DFT results

Within r2SCAN, Ba2NiAgZn6 (Fm-3m, no. 225) is found to have a real part ε_1 of the complex permittivity for 633 nm light of 5.5 and an imaginary dielectric function ε_2(633 nm) of 28.
InGa3SbAs3 (Amm2, no. 38) (pressure: 0.5 GPa) was studied in SevenNet-l3i5 (machine-learned potential), where its volume per atom equals 26.4 A^3/atom.
Tl5Mg3Br12 (P-62m, no. 189) was studied in r2SCAN+rVV10, where its density of states at the Fermi energy including spin-orbit interaction equals 0.33 per eV per atom.
Within r2SCAN+SOC, D024 HfPt3 (P63/mmc) (remark: The undoped crystal's own electrons and holes change the coefficient by 10 μV/K or more up to 10²⁰ per cm³ at 300 K, up to 10²¹ at 600 K and up to 10²¹ at 900 K, and the second set's often at heavier doping and lower temperature too. Those values, of which some even have their sign reversed, hang on the overlap, and on giving electrons and holes the same relaxation time. HSE06 gives these bands no gap) is found to have a σ_aa/τ at zero doping and T = 300 K of 47 ×10¹⁸ per Ω m s, a σ_aa/τ at zero doping and T = 600 K of 48 ×10¹⁸ per Ω m s, a σ_aa/τ at zero doping and T = 900 K of 50 ×10¹⁸ per Ω m s, an intrinsic electrical conductivity in the c direction divided by the relaxation time at 300 K of 91 ×10¹⁸ per Ω m s, an intrinsic electrical conductivity in the c direction divided by the relaxation time at 600 K of 92 ×10¹⁸ per Ω m s and an intrinsic electrical conductivity in the c direction divided by the relaxation time at 900 K of 98 ×10¹⁸ per Ω m s.